{"formula": "CsCl-type RhZn", "xc": "DFT-r2SCAN", "⟨V_Bader⟩(Rh) [Å^3]": 16.2, "⟨V_Bader⟩(Zn) [Å^3]": 10.4}
{"formula": "InAlSe2", "sg": "C2/m", "case": "in the unit cell of InAlS2", "xc": "DFT-r2SCAN", "avg. NN distance rNN [Å]": 2.460, "average nearest-neighbor distance at the 2-coordinate Se site [Å]": 2.342}
{"formula": "Si0.87Al0.13OxNy glass (N/(N+O) = 0.22)", "xc": "DFT-r2SCAN", "remark": "a learned potential made the glass", "static dielectric constant": 5.341}
{"formula": "EuRh3C", "sg": "Pm-3m", "xc": "DFT-r2SCAN", "electronic density of states at the Fermi level N(EF) [per eV per atom]": 1.37}
{"formula": "TiAl(101) in contact with TaB(101)", "xc": "r2SCAN+rVV10", "work of separation W_sep [J/m2]": 4.26, "work of adhesion (limited to the metal's work of cohesion) [J/m2]": 4.09, "contact angle [deg]": 0, "metal–substrate distance [Å]": 1.70}
{"formula": "Y2FeCu", "sg": "Amm2", "xc": "DFT-r2SCAN", "E_form [eV per atom]": -0.02}
{"formula": "ThFe4Al8", "sg": "I4/mmm", "xc": "DFT-r2SCAN", "Fe-site μ_spin magnitude (incl. SOC) [Bohr magnetons]": 2.13}
{"formula": "La2Sb2TeS", "sg": "P4mm", "xc": "r2SCAN+rVV10", "volume [A^3/atom]": 28.9}
{"formula": "CrH2 (chromium(II) hydride)", "sg": "I4/mmm", "xc": "DFT-r2SCAN", "per-axis rms displacement of Cr atoms from equilibrium at 0 K [Å]": 0.043, "per-axis rms displacement of H atoms from equilibrium at 0 K [Å]": 0.130}
{"formula": "K2SiAs2", "sg": "Ibam", "xc": "r2SCAN+rVV10", "bulk modulus B0 [GPa]": 26}
{"formula": "BaSnO3 (barium tin oxide)", "sg": "R-3", "xc": "AFQMC on cohesion (against r2SCAN)", "auxiliary-field quantum Monte Carlo correction to the cohesive energy [eV per atom]": 0.00}
{"formula": "RbNa2PdO2", "sg": "Pnnm", "xc": "DFT-r2SCAN", "4p-projected electron count per Rb site in the occupied bands": 6.0, "occupied Rb 4p band centre relative to the VBM [eV]": -11.35, "4d-projected electron count per Pd site in the occupied bands": 8.9, "occupied Pd 4d band centre relative to the VBM [eV]": -2.32, "2p-projected electron count per O site in the occupied bands": 5.2, "occupied O 2p band centre relative to the VBM [eV]": -2.68}
{"formula": "Na2Ho2B2TeO10", "sg": "P21/c", "xc": "DFT-r2SCAN", "highest infrared-active longitudinal optical mode frequency [cm^-1]": 1466}
{"formula": "azurite Cu3(CO3)2(OH)2", "xc": "r2SCAN+U", "E_form [eV per atom]": -1.18, "experiment": "formation enthalpy = -1632 kJ/mol (azurite, 298 K)"}
{"formula": "TlSrMnI5", "sg": "C2/c", "xc": "r2SCAN+U+rVV10", "volume [A^3/atom]": 44.3}
{"formula": "CsLi2BaBr5", "sg": "P4/mmm", "xc": "DFT-HSE06", "calculated electronic band gap [eV]": 5.43}
{"formula": "ZnSO4 (anhydrous zinc sulfate)", "sg": "Pnma", "xc": "DFT-r2SCAN", "mean Bader charge on zinc atoms [e]": 1.49, "mean Bader charge on sulfur atoms [e]": 4.10, "mean Bader charge on oxygen atoms [e]": -1.40}
{"formula": "Cu2ZnSiS4 (CZSiS)", "sg": "Pmn21", "case": "ε_biax = +0.75% in the (001) plane", "xc": "DFT-PBEsol", "lowest zone-centre optic mode frequency (negative when imaginary) [cm^-1]": 63.40, "average high-frequency dielectric constant": 7.684, "direction-averaged n(0)": 2.772}
{"formula": "PuSi2 (plutonium disilicide)", "sg": "I41/amd", "xc": "v2-sregTM", "remark": "not the ground state", "N(E) within ~0.2 eV of EF [states/eV per atom]": 2.258, "spin polarization near the Fermi level [%]": 77.68, "largest local magnetic moment (spin contribution) [Bohr magnetons]": 5.084}
{"formula": "TaCoNiGa", "sg": "P-42m", "xc": "HSE12s", "N(E) within ~0.4 eV of EF [states/eV per atom]": 0.218, "spin polarization near the Fermi level [%]": 8.58, "largest local magnetic moment (spin contribution) [Bohr magnetons]": 1.771}
{"formula": "Pt3Mn4", "sg": "R3", "case": "at 20 GPa", "xc": "DFT-HSE06", "remark": "not the ground state", "total magnetic moment per atom [μ_B/atom]": 2.46}
{"formula": "CrV(PO4)2F2", "sg": "P-1", "case": "at 300 K", "xc": "r2SCAN+U", "median mean free path of heat-carrying phonons [nm]": 30, "median group velocity of heat-carrying phonons [km s⁻¹]": 3.7, "τ_median of heat-conducting phonons [ps]": 7.8}
{"formula": "monoclinic gallia", "case": "nearest-neighbor S_O–H_i pair", "xc": "DFT-HSE06", "remark": "S_O–H_i(+5) may not be converged; the host may rearrange around S_O–H_i(+5)", "transition level (5+/3+) above Ev [eV]": 0.94, "transition level (5+/3+) below Ec [eV]": 3.24}
{"formula": "glassy B13Co76Zr11", "xc": "DFT-r2SCAN", "remark": "a learned potential made the glass", "specific heat capacity in the harmonic approximation at 100 K [J g⁻¹ K⁻¹]": 0.225, "specific heat capacity in the harmonic approximation at 150 K [J g⁻¹ K⁻¹]": 0.305, "specific heat capacity in the harmonic approximation at 200 K [J g⁻¹ K⁻¹]": 0.350, "specific heat capacity in the harmonic approximation at 250 K [J g⁻¹ K⁻¹]": 0.377, "specific heat capacity in the harmonic approximation at 300 K [J g⁻¹ K⁻¹]": 0.395, "specific heat capacity in the harmonic approximation at 400 K [J g⁻¹ K⁻¹]": 0.414}